A Mn-on-Si substitution (MnSi) in amorphous Hf16.67Si16.67O66.67 (at.%) (site average, Fermi energy at the valence-band edge, reference phases δ-Mn and pure Si) was studied in r²SCAN (remark: the same calculation in HSE06 failed its lab check; a learned potential made the glass), where its formation energy (charge +1) equals 3.61 eV, its formation energy (charge 0) equals 4.45 eV, its formation energy (charge -1) equals 6.23 eV and its formation energy (charge -2) equals 9.22 eV.

Within r²SCAN, In-site Ir (IrIn) in amorphous indium-gallium-zinc-oxygen (14.3 at.% In, 14.3 at.% Ga, 14.3 at.% Zn and 57.1 at.% O) (E_F = E_VBM, μ_Ir = E(fcc Ir), μ_In = E(tetragonal In), energies per atom, average over sites) (remark: the same calculation in HSE06 failed its lab check; a learned potential made the glass) is found to have a formation energy (charge +2) of 1.49 eV, a formation energy (charge +1) of 2.08 eV, a formation energy (charge 0) of 3.48 eV, a formation energy (charge -1) of 5.94 eV and a formation energy (charge -2) of 8.50 eV.

Within r²SCAN, a Nb-on-Hf substitution (NbHf) in amorphous La18.18Hf18.18O63.64 (at.%) (average over sites, Fermi level at the valence band maximum, μ_Nb from bcc Nb and μ_Hf from hcp Hf) (remark: the same calculation in HSE06 failed its lab check; a learned potential made the glass) is found to have a formation energy (charge +1) of -0.02 eV, a formation energy (charge 0) of 3.19 eV and a formation energy (charge -1) of 6.90 eV.

Within r²SCAN, a N interstitial defect (N_i) in amorphous Sr20Ti20O60 (at.%) (mean of the individual site values, EF at the valence band top, Δμ = 0 relative to the N2 molecule) (remark: the same calculation in HSE06 failed its lab check; a learned potential made the glass) is found to have a formation energy (charge +1) of 1.39 eV, a formation energy (charge 0) of 3.00 eV, a formation energy (charge -1) of 4.98 eV, a formation energy (charge -2) of 7.79 eV and a formation energy (charge -3) of 9.96 eV.